First-principles data

C6H4Cl2N2NiS (Pmma) | r2SCAN+rVV10 | intralayer electron effective mass 2.7 m_0 | conduction-band density-of-states effective mass 5.6 m_0 | conduction-band effective DOS at 300 K 3.3e+20 per cm³ | gap to the next-higher conduction band in the same spin channel 0.00 eV | effective mass (holes) 2.2 m_0 | m_h* (∥ layers) 1.5 m_0
Ca₅SnBr₁₂ (C2/m, monoclinic) | r2SCAN+rVV10 | intralayer electron effective mass 1.2 m_0 | conduction-band density-of-states effective mass 1.7 m_0 | conduction-band effective DOS at 300 K 5.5e+19 per cm³ | CB1–CB2 separation 0.51 eV | effective mass (holes) 5.1 m_0 | m_h* (∥ layers) 4.0 m_0